compound; space group; functional; mean distance d_avg of the 3 nearest atoms from the Ag site [Å]
Ag2SrCaMg2Si2N6; C2; hybrid DFT (HSE06); 2.347